{"formula": "BaCaSnBiO6", "sg": "F-43m", "case": "at 9 GPa", "xc": "HSE06", "calculated VBM–CBM gap [eV]": 0.00}
{"formula": "Tl3Y(PO4)2", "sg": "P-3m1", "xc": "HSE06", "calculated VBM–CBM gap [eV]": 4.59}